Simulation summary

| crystal | space group | system | functional | Eu isomer shift relative to EuF3 [mm/s] | quadrupole coupling eQV_zz at the Eu site [mm/s] | Eu-site Vzz [×10²¹ V/m²] | Eu quadrupolar asymmetry parameter ηQ |
|---|---|---|---|---|---|---|---|
| EuCuAs | P6_3/mmc, no. 194 | 151Eu Mössbauer spectrum | r2SCAN | -9.7 | -3.59 | -2.86 | 0.00 |
| EuNi2V2O8 | R-3, no. 148 | 151Eu Mössbauer spectrum | r2SCAN | -14.0 | -4.66 | -3.71 | 0.00 |